Computed values

compound; space group; case; theory; result
ZnZrNb2O8; P2; -; r2SCAN; "main component Vzz of the EFG tensor at Zn 3.23 ×10²¹ V/m²; zinc electric field gradient (EFG) asymmetry parameter 0.55; magnitude of e²qQ/h at the Zn site 9.54 MHz; highest Zn NQR frequency 2.72 MHz; main component Vzz of the EFG tensor at Zr 5.73 ×10²¹ V/m²; zirconium electric field gradient (EFG) asymmetry parameter 0.26"
ZrAl2Ba3O8; P-3m1; -; r2SCAN; bulk modulus 110 GPa
La7BBr12; R-3; -; r2SCAN+rVV10; "E above hull 33 meV per atom; cohesive energy (E_coh) 4.58 eV per atom; D_calc 4.79 g/cm³"
SnGeS2; Pmc21; for T = 600 K; r2SCAN+rVV10; "median group speed of heat-carrying modes in the direction of poorest heat conduction 1.6 km s⁻¹; median τ of heat-carrying phonons along the direction of lowest κ 7.5 ps"